DFT results

r²SCAN+rVV10 predicts that CrInTe2 (R3m, no. 160) has a Fermi-level DOS including spin-orbit effects of 0.24 per eV per atom.
r²SCAN+rVV10 predicts that Rb4AsBr (C2/c) has a computed band-gap energy of 0.00 eV.
HSE06 gives Pa2Se4Br (Ima2) a size of the largest magnetic moment inside any protactinium atomic sphere of 0.92 μB.
r2SCAN gives CaAg3Rh4O12 (Im-3) an interband ε2 at 3 eV of 7.6 and an interband ε2 at 5 eV of 5.2.
r2SCAN predicts that TmTaO4 (P2/c) (at 300 K) has a median mean free path Λ of thermal energy carriers of 21 nm, a v_median of heat-carrying phonons of 2.7 km/s and a median relaxation time τ of the heat carriers of 7.8 ps.
r2SCAN predicts that IrRbF5 (C2/c, no. 15) has an electron effective mass for density of states calculations of 40 m0, an effective density of states for electrons at T = 300 K of 6.4e+21 per cm³, an E(next same-spin CB) − E(lowest CB) of 0.00 eV, a hole effective mass of 5.1 m0, a hole density-of-states effective mass of 13 m0 and a Nv at 300 K of 1.1e+21 per cm³.
r²SCAN+rVV10 gives I-42d CdSnP2(110) on F-43m AlAs(110) a reversible work per unit area to separate the interface into two free surfaces of 1.82 J/m², a shortest interatomic distance across the interface of 2.33 Å and a dipole at the interface of 0.02 eV.
r2SCAN predicts that aragonite-type EuCO3 has a Eu-projected mean phonon frequency of 98 1/cm, a C-projected mean phonon frequency of 997 1/cm and an O-projected mean phonon frequency of 484 1/cm.
r²SCAN with HSE06's shift gives amorphous (In2O3)0.773(WO3)0.182(Al2O3)0.045 (remark: a learned potential made the glass) a computed Eg (Tauc) of 2.745 eV and a n(633 nm) of 2.101.
r2SCAN gives Sr2CuCrO3S (P4/nmm) (at 300 K) a median mean free path Λ of thermal energy carriers of 7.1 nm, a v_median of heat-carrying phonons of 2.5 km/s and a median relaxation time τ of the heat carriers of 3.3 ps.
HSE06 + SOC gives p-type transport in AlY3C (Pm-3m, no. 221) a Seebeck coefficient (1e+18 cm⁻³ doping, 900 K) of -22 μV K⁻¹, a Seebeck coefficient (1e+19 cm⁻³ doping, 900 K) of -21 μV K⁻¹, a Seebeck coefficient (1e+20 cm⁻³ doping, 900 K) of -4 μV K⁻¹ and a Seebeck coefficient (1e+21 cm⁻³ doping, 900 K) of 91 μV K⁻¹.
r2SCAN predicts that AuSc2YO (P4/mmm, no. 123) has an yttrium 4d occupation number per atom of 2.2, an Y 4d-band center vs. EF (occupied states) of -2.23 eV, a scandium 3d occupation number per atom of 1.8, a Sc 3d-band center vs. EF (occupied states) of -1.76 eV, a gold 5d occupation number per atom of 9.5 and an Au 5d-band center vs. EF (occupied states) of -4.63 eV.
EAM (force field) predicts that Cu5Pt7 (P3m1) has a frequency of the lowest Γ-point optical mode (negative values denote imaginary frequencies) of 19.17 1/cm.
HSE06 gives AuV6 (10-10) (R-3, no. 148) (t_film = 9.7 Å) a computed band-gap energy of 0.00 eV.
r2SCAN gives a random alloy of FeNiMnAl (I4/mmm) a mixing energy of 10.1 meV/atom, an interaction parameter Ω of 0.081 eV per shared site, a net spin magnetic moment per atom of 1.59 μ_B/atom, a crystallographic density Dx of 6.62 g/cm3 and a (V − V_Vegard)/V_Vegard of -0.8 %.
r2SCAN gives W2B (001) (I4/mcm, no. 140) an E_vac − EF of 5.02 eV.
r2SCAN predicts that δ-Tm2S3 (P2_1/m, no. 11) has an electron effective mass me* along the b direction of 0.31 m0, a CB effective mass me* at 4° from the a* direction of 0.78 m0 and an electron effective mass along a direction 4° from [001] of 2.3 m0.
r²SCAN, quasi-harmonic to first order gives ordered Ba0.5Ca0.5LaOF3 (Pmma, no. 51) a direction-averaged linear expansion coefficient αL(300 K) computed with the r2SCAN functional of 17.2 ppm/°C, a mean linear CTE (300–1000 K, r2SCAN) of 18.4 ppm/°C, an average Grüneisen parameter at 300 K (r2SCAN) of 2.02 and a (∂P/∂T)_V at 300 K (r2SCAN) of 4.56 MPa/K.
r2SCAN predicts that GaPd6La2 (P-3m1, no. 164) has a formation energy of -0.85 eV atom⁻¹.
r²SCAN+rVV10 gives Ba2GeP2 (P2_1/c, no. 14) a V/N of 29.4 Å^3/atom.
r²SCAN + SOC gives Ba2YGeS5 (Cmc21) (remark: The undoped crystal's own electrons and holes change the coefficient by 10 μV/K or more up to 10²¹ per cm³ at 300 K, up to 10²¹ at 600 K and up to 10²¹ at 900 K, and the second set's often at heavier doping and lower temperature too. Those values, of which some even have their sign reversed, hang on the overlap, and on giving electrons and holes the same relaxation time. r2SCAN can close a real gap. HSE06 gives these bands no gap) a thermoelectric power of the undoped crystal at 300 K of 2 μV K⁻¹, a thermoelectric power of the undoped crystal at 600 K of 0 μV K⁻¹ and a thermoelectric power of the undoped crystal at 900 K of 0 μV K⁻¹.
r2SCAN gives gallium-site arsenic in a-InGaZnO4 (⟨E_f⟩ over sites, E_F = 0 relative to VBM, elemental references b-As (black) and α-Ga) (remark: the same calculation in HSE06 failed its lab check; a learned potential made the glass) a defect formation energy E_f in the +2 charge state of -0.44 eV, a defect formation energy E_f in the +1 charge state of 1.54 eV and a defect formation energy E_f in the 0 charge state of 2.38 eV.
HSE06+BSE gives BaTa2O6 (P-31m) a binding energy of the lowest Q = 0 exciton of 1.135 eV, a first bright exciton energy EX of 4.933 eV and a refractive index at λ = 589 nm from the Bethe–Salpeter equation of 2.083.
r2SCAN predicts that Sr(N3)2 (Fddd) has a vibrational free energy at 50 K of 105 meV/atom, a vibrational free energy at 100 K of 103 meV/atom, a vibrational free energy at 200 K of 91 meV/atom, a vibrational free energy at 298 K of 72 meV/atom, a vibrational free energy at 600 K of -18 meV/atom and a vibrational free energy at 1000 K of -187 meV/atom.
PET-MAD-S 1.6 (machine-learned potential) gives ZnRb2GeSe4 (I-42m, no. 121) a frequency of the lowest Γ-point optical mode (negative values denote imaginary frequencies) of 51.64 1/cm.
r2SCAN predicts that AlScSiO5 (P-1, no. 2) has a formation energy of -3.34 eV atom⁻¹.
r2SCAN predicts that Zn2SnGeP4 (I-4) (at 300 K) has a cubic anharmonic force as a percentage of the harmonic force at classical thermal displacements of 16, a four-phonon share of heat-carrying phonon scattering in per cent of 10 and a Wigner coherence term as a percentage of total κL of 0.00.
r²SCAN + SOC gives electrons in CsNaTe (P4/nmm) a maximum PF/τ at 300 K with a Seebeck coefficient of at least 100 μV/K in magnitude of 2.2 ×10¹⁰ W/(m K² s) and a maximum PF/τ at 600 K with a Seebeck coefficient of at least 100 μV/K in magnitude of 13 ×10¹⁰ W/(m K² s).
r2SCAN gives TiZr2HfO (P4/mmm, no. 123) a computed band gap with SOC of 0.00 eV.
HSE06 gives VAu3 (Pm-3m) (remark: without LO-TO splitting) a highest-frequency Γ mode without LO–TO splitting of 169 1/cm.
r²SCAN+U gives Cs4Mo4NS8O31 (P1, no. 1) a V/N of 15.9 Å^3/atom.
r2SCAN predicts that Mo2Ta2C3 (C2/m, no. 12) has a g(EF) of 0.40 per eV per atom.